Calculated properties

Formula	Space group	Method	Remark	Result
hexagonal W<sub>3</sub>HfSe<sub>6</sub>Te<sub>2</sub>	P-6m2, hexagonal	optB88-vdW	-	unit cell volume 285.1 Å³; number of atoms in the cell 12
tetragonal TiTaRuCo	P4mm, tetragonal	DFT-LDA	doubtful	cell volume V (4 atoms) 54.72 Å³
Cu2C6N5H4Br	Cc	r²SCAN+rVV10	-	unit cell volume (Z = 4) 805.0 Å³
TaWRh3Co3	P-4m2	DFT (PBE)	-	unit cell volume (8 atoms) 106.1 Å³
orthorhombic Al<sub>3</sub>InN<sub>4</sub>	Pmmm, orthorhombic	WC	-	unit cell volume 76.16 Å³; number of formula units Z 1; volume per atom 9.520 Å³
orthorhombic ScGaAlP<sub>3</sub>	C222, orthorhombic	DFT (PBEsol)	-	volume of the conventional unit cell 528.2 Å³; number of atoms in the cell 24; volume per atom 22.01 Å³
Sr2ZrAlO6	Fm-3m	MACE-MPA-0 (machine-learned potential)	-	unit cell volume 516.0 Å³; number of atoms in the cell 40
orthorhombic Sn<sub>5</sub>Ge<sub>2</sub>Si<sub>3</sub>	Imm2, orthorhombic	BEEF-vdW	-	volume of the conventional unit cell 581.7 Å³; number of formula units Z 2
LaSnO2Br	I4mm	MACE-MPA-0 (machine-learned potential)	-	cell volume V 208.5 Å³; number of formula units Z 2
Na2PbO2	C2/c	DFT (PBE)	-	cell volume 407.9 Å³; number of formula units Z 4
orthorhombic CaCO<sub>3</sub>	Pnma, orthorhombic	r2SCAN meta-GGA	-	unit cell volume 248.2 Å³; number of formula units Z 4
orthorhombic LaAuO<sub>3</sub>	Ama2, orthorhombic	revPBE0	-	unit cell volume (20 atoms) 306.9 Å³
Ge2Sb2Te5	Cm	DFT (PBEsol)	-	unit cell volume (18 atoms) 538.7 Å³
monoclinic Sb<sub>3</sub>S<sub>4</sub>	C2/m, monoclinic	SCAN+rVV10	-	unit cell volume (14 atoms) 347.0 Å³
tetragonal ordered In<sub>0.2</sub>Al<sub>0.8</sub>N	I-4m2, tetragonal	r2SCAN meta-GGA	-	unit cell volume (20 atoms) 226.7 Å³
tetragonal ordered Sr<sub>0.5</sub>Ca<sub>0.5</sub>S	P4/mmm, tetragonal	r²SCAN+rVV10	-	conventional cell volume 100.6 Å³; number of atoms in the cell 4
tetragonal ScNi<sub>2</sub>B<sub>2</sub>C	I4/mmm, tetragonal	optB86b-vdW	-	cell volume V 120.6 Å³; number of atoms in the cell 12
rhombohedral B<sub>4</sub>AlN<sub>2</sub>As<sub>3</sub>	R3m, rhombohedral	HSE06 hybrid DFT	-	unit cell volume (hexagonal axes) 346.7 Å³; number of atoms in the cell 30; volume per atom 11.56 Å³
monoclinic VSbSe<sub>4</sub>	C2/m, monoclinic	r²SCAN+rVV10	-	unit cell volume 292.3 Å³; number of atoms in the cell 12; volume per atom 24.36 Å³
NaMn2CuAs2	Pmmn	r2SCAN meta-GGA	-	unit-cell volume 227.0 Å³; number of formula units Z 2
orthorhombic W<sub>2</sub>TiIrO<sub>8</sub>	Cmm2, orthorhombic	PW91	-	conventional cell volume 268.5 Å³; number of formula units Z 2
rhombohedral Cs<sub>3</sub>AgTe<sub>2</sub>	R-3m, rhombohedral	r²SCAN+rVV10	-	volume of the unit cell (hexagonal axes, Z = 3) 875.2 Å³
rhombohedral Sc<sub>2</sub>PbSnO<sub>6</sub>	R3, rhombohedral	HSE06 hybrid DFT	-	unit-cell volume (hexagonal axes) 390.3 Å³; number of formula units Z 3; volume per atom 13.01 Å³
Zr2MoCd	P4/mmm	r²SCAN+rVV10	-	unit-cell volume (4 atoms) 80.16 Å³
trigonal Pd<sub>3</sub>P<sub>2</sub>S<sub>8</sub>	P-3m1, trigonal	revPBE+D3	-	volume of the conventional unit cell (Z = 1) 276.2 Å³
orthorhombic Mn<sub>3</sub>PdAl<sub>4</sub>	Pmmm, orthorhombic	r2SCAN meta-GGA	-	volume of the conventional unit cell 111.6 Å³; number of formula units Z 1
trigonal Ca<sub>2</sub>PbCl<sub>6</sub>	P-31m, trigonal	PBEsol+D3(BJ)	-	unit cell volume 239.6 Å³; number of formula units Z 1
tetragonal La<sub>2</sub>PtMgN	P4/mmm, tetragonal	MS-B86bl	-	volume of the conventional unit cell 107.2 Å³; number of atoms in the cell 5; volume per atom 21.44 Å³
Na2LiMnAs2	Ibam	r2SCAN meta-GGA	-	conventional cell volume 497.0 Å³; number of formula units Z 4
rhombohedral ordered ZnS<sub>0.75</sub>Te<sub>0.25</sub>	R3m, rhombohedral	Hartree-Fock	-	cell volume V (hexagonal axes, 24 atoms) 580.2 Å³; volume per atom 24.17 Å³
rhombohedral Ba<sub>3</sub>W<sub>2</sub>O<sub>9</sub>	R-3c, rhombohedral	DFT (PBEsol)	-	cell volume V (hexagonal axes, 84 atoms) 1226 Å³
hexagonal Sr<sub>2</sub>Pt<sub>5</sub>Cd<sub>5</sub>	P-6m2, hexagonal	DFT (PBE)	-	volume of the conventional unit cell 260.9 Å³; number of atoms in the cell 12; volume per atom 21.74 Å³